At the HSE06 level, Sn₂P₂O₇ (tin(II) diphosphate) (C2/c) shows a theoretical band gap of 3.39 eV.
At the HSE06+D3(BJ) level, YFAt2 (Cm) shows a theoretical band gap of 2.80 eV.
According to HSE06, KPr(SO₄)₂ (P1̄) (remark: 4f levels left out) has a theoretical band gap of 7.48 eV.
At the HSE06 level, a random substitutional alloy of Cu₃Sb₀.₇₅As₀.₂₅S₄ (I4̄2m) (remark: The semilocal gap was 0.08 eV narrower at other k-points than at the end members' valleys, so the gap is too wide by about that) shows a theoretical band gap of 0.50 eV.
At the HSEsol level, Sr₃AlO (Pm3̄m) (cell parameters taken from Sr₃InO) shows a theoretical band gap of 0.00 eV.
At the r2SCAN level, KBaGdWO6 (F-43m) shows a theoretical band gap of 2.90 eV.
According to HSE06, NaAcAu₂P₂ (P3̄m1) has a theoretical band gap of 0.00 eV.
At the PBEsol level, Li₂MnCl₄ (I4̄2m) (under biaxial strain of +2.4% in the (001) plane, other dimensions fixed) shows a theoretical band gap of 2.74 eV.
At the HSE06 level, AuNCO (Pm) (on the lattice of AgNCO) shows a theoretical band gap of 1.09 eV.
According to HSE06, BaCdB₂O₅ (C2) has a theoretical band gap of 4.54 eV.
According to TM, KF₂H (P6₃/mmc) has a theoretical band gap of 6.44 eV.
At the HSEsol level, Sn₂Te₃ (R3̄m) shows a theoretical band gap of 0.00 eV.
At the HSE06 level, BaVSe₃ (P2₁/m) shows a theoretical band gap of 1.11 eV.
At the HSE06 level, HfCo4Ge6 (I-42m) shows a theoretical band gap of 0.00 eV.
At the r2SCAN level, Sc₄Ge₂N (I4/mmm) shows a theoretical band gap of 0.00 eV.
According to PBEsol, YAuOSe (Cmme) has a theoretical band gap of 0.43 eV.
According to HSE06, Ba₂PoO₄ (I4/mmm) has a theoretical band gap of 0.92 eV.
At the r2SCAN+rVV10 level, Sc₃TlB (Pm3̄m) shows a theoretical band gap of 0.00 eV.
At the HSE06 level, Ag₂Sc₂PaS₆ (C2/m) shows a theoretical band gap of 1.60 eV.
At the r2SCAN level, Pd₄Au₂Bi₃ (C2/m) shows a theoretical band gap of 0.00 eV.
According to HSE06, Li2TlTaS4 (I-42m) has a theoretical band gap of 2.83 eV.
According to LDA, RbScZnBr₃Cl₃ (P1) has a theoretical band gap of 2.94 eV.
According to GW (G0W0 from r2SCAN), K₂TiN₂ (Ibam) has a theoretical band gap of 3.35 eV.
At the PBEsol+SOC level, Hf₂AgGa (Fm3̄m) shows a theoretical band gap of 0.00 eV.